When monoclinic AgCdInS3 [Cm, no. 8] is calculated with perturbation theory (r2SCAN), the ε∞ used in AMSET is 6.4.
We ran perturbation theory (r2SCAN) on marcasite-type OsSb2 (temperature: 300, bands: hse06, carriers: electrons, doping: 19) and found that its ε∞ used in AMSET is 18.4.